Simulation summary

crystal  symmetry  case  theory  lattice constant a [Å]  lattice constant c [Å]  mean distance from the doped site to its 6 nearest neighbours [Å]  change in volume per atom [%]
YAgSe2  P-421m  Ba substituting for Y, 25% Ba  r²SCAN  6.968  4.365  3.149  7.713